* LuNiB₄ (Pbam, #55): r²SCAN interband ε2 (3 eV) 11, interband ε2 (5 eV) 9.1
* LaScNi₂Si₂ (P-3m1, #164): r²SCAN interband ε2 (0.5 eV) 26, interband ε2 (0.75 eV) 23, interband ε2 (1 eV) 21, interband ε2 (1.25 eV) 13, interband ε2 (1.5 eV) 15, interband ε2 (2 eV) 13
* DyGa₃ (Pm-3m, #221): r²SCAN interband ε2 (0.5 eV) 57, interband ε2 (0.75 eV) 23, interband ε2 (1 eV) 16, interband ε2 (1.25 eV) 28, interband ε2 (1.5 eV) 43, interband ε2 (2 eV) 34
* Pt₂AgZn (R-3m, #166): r²SCAN interband ε2 (0.5 eV) 31, interband ε2 (0.75 eV) 22, interband ε2 (1 eV) 16, interband ε2 (1.25 eV) 12, interband ε2 (1.5 eV) 12, interband ε2 (2 eV) 12
* Mg₃Pd₇P₄ (C2/m, #12): r²SCAN interband ε2 (3 eV) 11, interband ε2 (5 eV) 6.2
* Hf₂Ga₃Al₃ (Pmmm, #47): r²SCAN interband ε2 (3 eV) 19, interband ε2 (5 eV) 13
* SrAuZn₂Al (Imm2, #44): r²SCAN interband ε2 (3 eV) 7.8, interband ε2 (5 eV) 4.3
* Zr₆MoPd (I4/mmm, #139): r²SCAN interband ε2 (0.5 eV) 125, interband ε2 (0.75 eV) 62, interband ε2 (1 eV) 44, interband ε2 (1.25 eV) 30, interband ε2 (1.5 eV) 31, interband ε2 (2 eV) 26
* ZrPd₇Al₂ (I4/mmm, #139): r²SCAN interband ε2 (0.5 eV) 25, interband ε2 (0.75 eV) 22, interband ε2 (1 eV) 26, interband ε2 (1.25 eV) 19, interband ε2 (1.5 eV) 41, interband ε2 (2 eV) 32
* Gd₂FeCo₂ (Immm, #71): r²SCAN interband ε2 (0.5 eV) 50, interband ε2 (0.75 eV) 47, interband ε2 (1 eV) 34, interband ε2 (1.25 eV) 25, interband ε2 (1.5 eV) 24, interband ε2 (2 eV) 18
* CaMgPtSn (Amm2): r²SCAN interband ε2 (3 eV) 15, interband ε2 (5 eV) 5.1
* Ca2Ga2Ge (C2/m): r²SCAN interband ε2 (3 eV) 16, interband ε2 (5 eV) 5.5
* CaRhGa₅ (P4/mmm, #123): r²SCAN interband ε2 (0.5 eV) 36, interband ε2 (0.75 eV) 33, interband ε2 (1 eV) 36, interband ε2 (1.25 eV) 36, interband ε2 (1.5 eV) 37, interband ε2 (2 eV) 27
* PtAg2Zn5 (I4/mmm): r²SCAN interband ε2 (3 eV) 10, interband ε2 (5 eV) 5.2
* YZr₃Ru₄ (R-3m, #166): r²SCAN interband ε2 (3 eV) 18, interband ε2 (5 eV) 12
* Ca₃Zn₈ (Immm, #71): r²SCAN interband ε2 (0.5 eV) 88, interband ε2 (0.75 eV) 54, interband ε2 (1 eV) 28, interband ε2 (1.25 eV) 17, interband ε2 (1.5 eV) 13, interband ε2 (2 eV) 8.2
* Ba₂Ag₃Au₄In (P-4m2, #115): r²SCAN interband ε2 (0.5 eV) 34, interband ε2 (0.75 eV) 28, interband ε2 (1 eV) 40, interband ε2 (1.25 eV) 28, interband ε2 (1.5 eV) 21, interband ε2 (2 eV) 16
* Ba3SrPd8 (R3m): r²SCAN interband ε2 (0.5 eV) 15, interband ε2 (0.75 eV) 19, interband ε2 (1 eV) 17, interband ε2 (1.25 eV) 18, interband ε2 (1.5 eV) 23, interband ε2 (2 eV) 23
* Mg₆Pd₂Cu (P-3m1, #164): r²SCAN interband ε2 (3 eV) 7.1, interband ε2 (5 eV) 3.0
* Ca3Ga4Ge4 (Immm): r²SCAN interband ε2 (0.5 eV) 62, interband ε2 (0.75 eV) 44, interband ε2 (1 eV) 44, interband ε2 (1.25 eV) 38, interband ε2 (1.5 eV) 34, interband ε2 (2 eV) 28
* SrPd2GeSi (P4/nmm): r²SCAN interband ε2 (3 eV) 3.5, interband ε2 (5 eV) 6.7
* Ta₃W₂Mo (Cmmm, #65): r²SCAN interband ε2 (3 eV) 18, interband ε2 (5 eV) 21
* VCu2Zn3 (P4/mmm): r²SCAN interband ε2 (0.5 eV) 58, interband ε2 (0.75 eV) 40, interband ε2 (1 eV) 34, interband ε2 (1.25 eV) 32, interband ε2 (1.5 eV) 34, interband ε2 (2 eV) 25
* Sr₂IrPd₃Ge₄ (P-4m2, #115): r²SCAN interband ε2 (0.5 eV) 39, interband ε2 (0.75 eV) 43, interband ε2 (1 eV) 39, interband ε2 (1.25 eV) 31, interband ε2 (1.5 eV) 19, interband ε2 (2 eV) 13